trigonal Cd1 Se1 Sn1 Te1 (No. 156) / DFT (PBEsol) / cell volume: 129.9 Å³ / number of atoms in the cell: 4
trigonal Hg1 Se1 Te2 Zn2 (No. 156) / Stillinger-Weber (force field) / cell volume (Z = 1): 167.4 Å³
cubic Ca3 Co4 Sn4 (No. 217) / r2SCAN meta-GGA / cell volume: 459.6 Å³ / number of atoms in the cell: 22
monoclinic La3 N1 Se1 Te1 (No. 11) / PET-OMAD-S (machine-learned potential) / cell volume: 355.7 Å³ / number of atoms in the cell: 12